{"compound": "NaPd2", "space_group": "P63/mmc", "method": "GGA-PBE", "unit cell volume (24 atoms) [Å³]": 440.9, "volume per atom [Å³]": 18.37}
{"compound": "LaO8RbS2", "space_group": "P2/c", "method": "r²SCAN", "unit-cell volume (Z = 2) [Å³]": 383.0, "volume per atom [Å³]": 15.96}